Calculated properties

Crystal; Space group; Method; Remark; Total spin moment [μB/formula unit]
BiYBr6; P312; DFT (r2SCAN); -; 0.00
GeSe2S; Pna21; DFT (r2SCAN); -; 0.00
InAl3Sb3As; Pmc21; DFT (r2SCAN); -; 0.00
MnCrS2; Pmmn; DFT (r2SCAN); -; 0.00
VPt2Be; P4/mmm; DFT (r2SCAN); -; 0.00
KNa3Pt2As4; Amm2; DFT (r2SCAN); -; 0.00
Co7Ti2; C2/m; DFT-PBEsol; "doubtful: it relaxed to a cell whose proportions differ from the given one's by over 8%; another spin order may be lower"; 7.35
CsNaBe2F6; I4/mmm; DFT (r2SCAN); -; 0.00
Sn3In8PdMg4As16; I-4m2; DFT (r2SCAN); -; 0.00
TiScN; R-3m; DFT (r2SCAN); the magnetic order is undecided; 0.19
Cu5CoPdMn; Pmm2; DFT-PBE; another spin order may be lower; 5.15
Au7Co; I4/mmm; DFT (r2SCAN); -; 0.00
CrBaSTe; Pmm2; DFT (r2SCAN); another spin order may be lower; 4.00
MgLa3N; Pm-3m; DFT (r2SCAN); -; 0.00
tenorite (copper(II) oxide); -; r2SCAN+D3; in its own antiferromagnetic order; 0.00
AlHgCu2S4; I-42m; DFT (r2SCAN); -; 0.00